Calculated properties

formula	symmetry	theory	remark	result
orthorhombic WMo₂ intermetallic	Fmmm, No. 69	PET-OMat-S (machine-learned potential)	-	unit cell volume 191.1 Å³; number of atoms in the cell 12; volume per atom 15.92 Å³
chalcopyrite AGS	-	PBE0	-	unit cell volume 347.8 Å³; number of atoms in the cell 16
PbO	I4/m	mBEEF	-	cell volume V (16 atoms) 400.7 Å³; volume per atom 25.05 Å³
Ni10Ge2AsO16	R-3m	r2SCAN	-	unit-cell volume (hexagonal axes) 858.7 Å³; number of formula units Z 3; volume per atom 9.870 Å³
monoclinic Si₃GeO₈	C2, No. 5	MACE-MPA-0 (machine-learned potential)	-	volume of the unit cell 376.8 Å³; number of formula units Z 2; volume per atom 15.70 Å³
β-tin(IV) nitride	P6₃/m, No. 176	r2SCAN	-	unit cell volume (14 atoms) 233.2 Å³
cubic FeRu intermetallic	Pm-3m, No. 221	r2SCAN+rVV10	doubtful	unit-cell volume (Z = 1) 26.06 Å³
tetragonal PtPd₆Ag intermetallic	P4/mmm, No. 123	PBEsol	-	unit cell volume 118.5 Å³; number of atoms in the cell 8